Computed values

formula, space group, experiment, method, calculated bandgap energy [eV]
V₂CS₂, "R3̄m, #166", -, hybrid DFT (HSE06), 0.00
tin monosulfide, "P6₃mc, #186", "SnS (orthorhombic, Pnma): band gap = 1.08 eV (single crystal, 300 K, indirect, optical absorption)", HISS, 0.82